CuMg2Co3O8 (R3m) | r²SCAN+U and HSE06 | second-order elastic constant C11: 335 GPa | second-order elastic constant C12: 143 GPa | second-order elastic constant C13: 119 GPa | second-order elastic constant C33: 314 GPa | second-order elastic constant C44: 43.4 GPa | second-order elastic constant C14: 21.7 GPa
Si→Sn substitution at the ScSi(010)/Si(001) junction interface, 0.42×10¹⁴ per cm² | r2SCAN (remark: an idealized interface; this method failed its lab check) | interface segregation energy E_seg with respect to bulk Si: -0.05 eV | segregation energy from bulk ScSi: -0.21 eV
Hg2SnSe4 (I-4) | r²SCAN and r²SCAN+rVV10 | static dielectric constant κ: 17.2
KRbLaBiSe4 (P2/m) | PBEsol | lowest zone-center optical phonon frequency (negative if imaginary): 41.11 1/cm | mean high-frequency relative permittivity: 6.857 | orientationally averaged refractive index in the long-wavelength limit: 2.619
Sc2RhZn (Fm-3m) | r2SCAN | ε_2^inter(3 eV): 9.4 | ε_2^inter(5 eV): 12
LuNiC2 (Amm2) | r²SCANh | E_f: -0.42 eV/atom
YCuSnS3 (Ama2) | r²SCANh+SOC | computed direct gap E_g,dir: 2.427 eV
Cr3Si-type Nb3Al, (110) surface | PBEsol | WF: 4.11 eV
NbW3S7Se (P3m1), -0.75% biaxial strain in the (0001) plane | r²SCAN+D3(BJ) | V/N: 18.3 Å^3/atom
Ge5Te6 (R-3m) | r²SCAN+rVV10 | 1D u_rms(Ge) at 298 K: 0.123 Å | 1D u_rms(Te) at 298 K: 0.104 Å
ZnBeTe2 (Cm) | r²SCAN+rVV10 and r²SCAN | second-order elastic constant C44: 30.7 GPa | second-order elastic constant C55: 37.3 GPa | second-order elastic constant C66: 27.2 GPa | second-order elastic constant C15: 11.8 GPa | second-order elastic constant C25: -4.7 GPa | second-order elastic constant C35: -3.5 GPa
Pd (001) deposited on WO3 (010) | r²SCAN+rVV10 with HSE06 band edges | n-type Schottky barrier: 0.11 eV
CrCoAs (P-62m) | r2SCAN | net magnetization: 1.42 μ_B/atom
SrCu4Si2 (Cmmm), (010) surface | r2SCAN | surface energy σ: 0.97 J/m2
melt-quenched amorphous AlYSiON (22.6 at.% Al, 9.1 at.% Y, 7.9 at.% Si, 54.3 at.% O and 6 at.% N) | r2SCAN (remark: a learned potential made the glass) | low-frequency dielectric constant: 9.914
melt-quenched amorphous Si0.533N0.467:H (25 at.% H, ρ = 2.564 g/cm³) | r²SCAN+rVV10 (remark: a learned potential made the glass; this method failed its lab check; its conductivities tend to be low) | κ_AF(600 K): 1.22 W/(m K)
α-quartz SiO2 (P3221), C on Si's site next to a vacancy of O | r2SCAN (remark: C_Si–v_O(0) may not be converged; C_Si–v_O(0) has rearranged away from the named sites) | (-1/0) acceptor level above the valence band: 5.62 eV
Na2Sr2NpO6 (C2/m) | r²SCAN+U | μ_Np: 1.06 Bohr magnetons
V5B6 (Cmmm), (131) surface | r2SCAN | surface energy σ: 3.21 J/m2
SrAl2SiO6 (C2/c) | r2SCAN | E_f: -3.23 eV/atom
rock-salt HoAs (100)/orthorhombic BaTiO3 (100) | r²SCAN+rVV10 | shortest nearest-neighbor distance across the interface: 2.52 Å | dipole-induced potential shift at the interface: -0.320 eV
Ba2Mn2FeCoP4 (C222) | PBEsol | V/N: 17.4 Å^3/atom
Ca2VN3 (C2/c), at 300 K | r2SCAN | upper cut-off frequency enclosing 50% of the integrated spectral thermal conductivity κ(ω): 77 1/cm | upper cut-off frequency enclosing 90% of the integrated spectral thermal conductivity κ(ω): 281 1/cm
TbP (Fm-3m) | r2SCAN | unscreened plasma energy of the conduction electrons: 2.01 eV | lowest volume plasmon energy E_p: 11.31 eV | percentage of solar radiation absorbed by an opaque slab: 63 % | light transmittance τ_v of a 10 nm layer: 43 % | average imaginary part of the interband relative permittivity (800–2500 nm): 8.4